First-principles data

Crystal, Symmetry, Method, Result
Cd2Cs3Br2Cl5, I4/mmm, r²SCAN+rVV10, electron density-of-states effective mass 0.45 m_e; electron effective density of states (Nc) at 300 K 7.7e+18 cm⁻³; E_CB2 − E_CB1 1.12 eV; hole mass 2.7 m_e; mdh* 5.9 m_e; valence band effective density of states Nv at 300 K 3.6e+20 cm⁻³
Au5Pt5Sr2, Pmmm, r²SCAN, CIE 1976 lightness 80; colour parameter a* 1; CIE b* 3; chroma C* 3
YSb3Te6, R3m, optB86b-vdW, average volume per atom 32.8 Å³ per atom
AgAsF4, P4/mmm, RS-DDH, energy at which optical absorption first reaches 10 per micrometre 6.378 eV; reflectivity at 589 nm 7.952 %; refractive index at 589 nm 1.786; imaginary refractive index (589 nm) 0.000; refractive index at 193 nm 2.442; imaginary refractive index (193 nm) 0.182